DFT results

According to DFT (r2SCAN), CaZnSi2N4 [I-4] has an elastic stiffness constant C11 of 327 GPa, an elastic stiffness constant C12 of 98.3 GPa, an elastic stiffness constant C13 of 146 GPa, an elastic stiffness constant C33 of 162 GPa, an elastic stiffness constant C44 of 134 GPa and an elastic stiffness constant C66 of 77.2 GPa.
At the DFT (r2SCAN) level, SrCa2SbN [P4/mmm] shows an elastic stiffness constant C11 of 123 GPa, an elastic stiffness constant C12 of 34.1 GPa, an elastic stiffness constant C13 of 20.5 GPa, an elastic stiffness constant C33 of 125 GPa, an elastic stiffness constant C44 of 43.5 GPa and an elastic stiffness constant C66 of 59.6 GPa.
At the DFT (r2SCAN) level, rhombohedral CdO2Zn [R3m, No. 160] shows an elastic stiffness constant C11 of 156 GPa, an elastic stiffness constant C12 of 92.3 GPa, an elastic stiffness constant C13 of 96.1 GPa, an elastic stiffness constant C33 of 221 GPa, an elastic stiffness constant C44 of 16.1 GPa and an elastic stiffness constant C14 of -11.4 GPa.
According to DFT (r2SCAN), Pt12In3Ga [P4/mmm] has an elastic stiffness constant C11 of 289 GPa, an elastic stiffness constant C12 of 194 GPa, an elastic stiffness constant C13 of 190 GPa, an elastic stiffness constant C33 of 293 GPa, an elastic stiffness constant C44 of 85.5 GPa and an elastic stiffness constant C66 of 86.5 GPa.
At the DFT (r2SCAN) level, orthorhombic HfIrV [Imma, No. 74] shows an elastic stiffness constant C11 of 324 GPa, an elastic stiffness constant C12 of 124 GPa, an elastic stiffness constant C13 of 216 GPa, an elastic stiffness constant C22 of 451 GPa, an elastic stiffness constant C23 of 125 GPa and an elastic stiffness constant C33 of 342 GPa.
At the DFT (r2SCAN) level, hexagonal In2O5Zn2 [P63/mmc, No. 194] shows an elastic stiffness constant C11 of 236 GPa, an elastic stiffness constant C12 of 162 GPa, an elastic stiffness constant C13 of 93.8 GPa, an elastic stiffness constant C33 of 227 GPa and an elastic stiffness constant C44 of 45.5 GPa.
At the r2SCAN+rVV10 level, Sr2CaSe3 [Immm] shows an elastic stiffness constant C44 of 24.4 GPa, an elastic stiffness constant C55 of 48.4 GPa and an elastic stiffness constant C66 of 24.5 GPa.
At the DFT (r2SCAN) level, tetragonal PbYb [P4/mmm, No. 123] shows an elastic stiffness constant C11 of 78.7 GPa, an elastic stiffness constant C12 of 25.3 GPa, an elastic stiffness constant C13 of 30.6 GPa, an elastic stiffness constant C33 of 82.7 GPa, an elastic stiffness constant C44 of 22.2 GPa and an elastic stiffness constant C66 of 18.8 GPa.
At the DFT (r2SCAN) level, Cu2RhSe4 [P2/m] shows an elastic stiffness constant C46 of 13.2 GPa.
At the DFT (r2SCAN) level, orthorhombic PRuSc2 [Amm2, No. 38] shows an elastic stiffness constant C11 of 172 GPa, an elastic stiffness constant C12 of 116 GPa, an elastic stiffness constant C13 of 97.3 GPa, an elastic stiffness constant C22 of 150 GPa, an elastic stiffness constant C23 of 76.1 GPa and an elastic stiffness constant C33 of 191 GPa.
According to DFT (r2SCAN), tetragonal CHf5N4 [I4/m, No. 87] has an elastic stiffness constant C16 of 35.5 GPa.
According to DFT (r2SCAN), hexagonal Al2AuPtZr2 [P-6m2, No. 187] has an elastic stiffness constant C11 of 271 GPa, an elastic stiffness constant C12 of 108 GPa, an elastic stiffness constant C13 of 108 GPa, an elastic stiffness constant C33 of 161 GPa and an elastic stiffness constant C44 of 65.4 GPa.
At the DFT (r2SCAN) level, tetragonal Al5Mn2V [I4/mmm, No. 139] shows an elastic stiffness constant C11 of 205 GPa, an elastic stiffness constant C12 of 66.0 GPa, an elastic stiffness constant C13 of 59.3 GPa, an elastic stiffness constant C33 of 199 GPa, an elastic stiffness constant C44 of 113 GPa and an elastic stiffness constant C66 of 126 GPa.
At the r2SCAN+rVV10 level, monoclinic C4H8Br2CdN8 [P21/c, No. 14] shows an elastic stiffness constant C44 of 14.1 GPa, an elastic stiffness constant C55 of 14.0 GPa, an elastic stiffness constant C66 of 6.4 GPa, an elastic stiffness constant C15 of -6.6 GPa, an elastic stiffness constant C25 of -3.4 GPa and an elastic stiffness constant C35 of -17.8 GPa.
According to r2SCAN+rVV10, Ba2RuAuN [P4/mmm] has an elastic stiffness constant C11 of 110 GPa, an elastic stiffness constant C12 of 27.9 GPa, an elastic stiffness constant C13 of 28.2 GPa, an elastic stiffness constant C33 of 299 GPa, an elastic stiffness constant C44 of 17.0 GPa and an elastic stiffness constant C66 of 18.3 GPa.
At the r2SCAN+rVV10 and r2SCAN level, orthorhombic AlBa2ScTe5 [Cmc21, No. 36] shows an elastic stiffness constant C11 of 73.8 GPa, an elastic stiffness constant C12 of 19.3 GPa, an elastic stiffness constant C13 of 26.6 GPa, an elastic stiffness constant C22 of 42.7 GPa, an elastic stiffness constant C23 of 26.5 GPa and an elastic stiffness constant C33 of 46.6 GPa.
At the r2SCAN+rVV10 level, BiSn4Te5 [I4/m] (remark: elastically unstable) shows an elastic stiffness constant C16 of 19.8 GPa.
According to r2SCAN+U, monoclinic CuO16P4V3 [Pm, No. 6] has an elastic stiffness constant C46 of 14.0 GPa.
At the DFT (r2SCAN) level, triclinic La2O21S6 [P-1, No. 2] shows an elastic stiffness constant C24 of -5.4 GPa, an elastic stiffness constant C25 of -3.1 GPa, an elastic stiffness constant C26 of -1.3 GPa, an elastic stiffness constant C34 of -7.8 GPa, an elastic stiffness constant C35 of -8.4 GPa and an elastic stiffness constant C36 of -1.9 GPa.
At the DFT (r2SCAN) level, trigonal O13P3RhSi2 [P321, No. 150] shows an elastic stiffness constant C11 of 114 GPa, an elastic stiffness constant C12 of 22.5 GPa, an elastic stiffness constant C13 of 18.1 GPa, an elastic stiffness constant C33 of 82.8 GPa, an elastic stiffness constant C44 of 41.1 GPa and an elastic stiffness constant C14 of -1.2 GPa.
At the r2SCAN+rVV10 level, monoclinic IrS4Sb [C2/m, No. 12] shows an elastic stiffness constant C46 of -22.4 GPa.
According to r2SCAN+rVV10, rhombohedral Cs4Se9Sn3Sr [R3, No. 146] has an elastic stiffness constant C15 of -1.3 GPa.
At the r2SCAN+rVV10 level, orthorhombic BiGaS5Sr2 [Cmc21, No. 36] shows an elastic stiffness constant C44 of 22.1 GPa, an elastic stiffness constant C55 of 41.9 GPa and an elastic stiffness constant C66 of 30.7 GPa.
At the DFT (r2SCAN) level, rhombohedral La3Ni8Y [R3m, No. 160] shows an elastic stiffness constant C11 of 165 GPa, an elastic stiffness constant C12 of 90.6 GPa, an elastic stiffness constant C13 of 87.3 GPa, an elastic stiffness constant C33 of 166 GPa, an elastic stiffness constant C44 of 32.4 GPa and an elastic stiffness constant C14 of -5.2 GPa.